Pt4Ag2InGa in P4/mmm, (001) plane strained biaxially by +2%, remaining dimensions unchanged by DFT-r2SCAN → mean nearest-neighbour distance 2.774 Å, min. Ag–1NN distance 2.913 Å, maximum distance from Ag to its first-shell neighbors 3.003 Å
TlSrPuCl6 in P-31c by r2SCAN+rVV10 → dNN(Pu–Cl) 2.73 Å, dNN(Sr–Cl) 2.89 Å, dNN(Tl–Cl) 3.17 Å
YScCuGa in F-43m by DFT-r2SCAN → bulk modulus 82 GPa
ScAu4Sn in P6/mmm by DFT-HSE06 → lowest optical phonon frequency at Γ (imaginary shown as negative) -26.52 cm^-1
RuBrF4 in P1 by DFT-HSE06 → computed Eg (direct) 0.44 eV
LiTcF5 in C2/c by DFT-r2SCAN → effective mass of electrons along the crystallographic c axis 0.58 m₀, effective mass of electrons along the crystallographic b axis 50 m₀
CsHgBr3 in P3_121, holes by r2SCAN + spin-orbit coupling → thermoelectric power (TEP) at 600 K with doping of 1e+18 per cubic centimetre 659 uV/K, thermoelectric power (TEP) at 600 K with doping of 1e+19 per cubic centimetre 461 uV/K, thermoelectric power (TEP) at 600 K with doping of 1e+20 per cubic centimetre 263 uV/K, thermoelectric power (TEP) at 600 K with doping of 1e+21 per cubic centimetre 67 uV/K
HfAu2 in I4/mmm by DFT-r2SCAN → unscreened Drude ħω_p 3.33 eV, minimum unscreened ħω_p over polarizations 2.83 eV, lowest plasmon excitation energy 11.03 eV, solar absorptance at zero transmittance 50 %, daylight transmittance of a 10 nm film 24 %, hyperbolic window width 0.00 eV
YMgAuO3 in C2/m by DFT-r2SCAN → cell volume per atom 15.8 Å³ per atom
Rb3Bi2PaO9 in P-3m1 by DFT-r2SCAN → dNN(Bi–O) 2.12 Å, dNN(Pa–O) 2.16 Å, dNN(Rb–O) 2.99 Å
Cs2ScI5 in P4/mmm, uniaxially strained by +1.5% along [001], zero transverse strain by MS-PBEl → strain energy 0.885 meV per atom, σ (uniaxial, tension positive) 0.350 GPa
Fe2Si in P4/mmm by DFT-r2SCAN → EFG Vzz (Si) -0.37 ×10²¹ V/m², electric field gradient asymmetry η at the silicon nucleus 0.00
Dy5Ni2Sb in I4/mcm by DFT-r2SCAN (remark: metallic, and in good metals electrons carry most of the heat) → Wiedemann–Franz estimate of κe at T = 300 K 3.8 W/m·K, Pugh's ratio B/G 2.78, longitudinal sound velocity vL 3.34 km/s, transverse acoustic velocity 1.65 km/s, average sound velocity 1.85 km/s, Debye temperature TD 191 K, glass limit of κ_lat 0.44 W/m·K
Sr4Mo3O10 in I4/mmm by r2SCAN+DMFT at 600 K, paramagnetic → largest DMFT instantaneous on-site magnetic moment (z component) 1.80 Bohr magnetons, DMFT long-time local moment along one axis in the paramagnetic state, maximum over sites 0.67 Bohr magnetons, gap in the paramagnetic DMFT spectral function 0.0 eV
Y4Se7 in P-42m by DFT-r2SCAN → density of states at the Fermi energy 0.12 per eV per atom
Mn8GeSbTe4 in Cmmm by DFT-r2SCAN → ρ_calc 5.22 g/cm3, energy above the lowest-energy combination of other phases 66 meV per atom, cohesive energy 3.31 eV atom⁻¹, DOS at the Fermi level 0.34 per eV per atom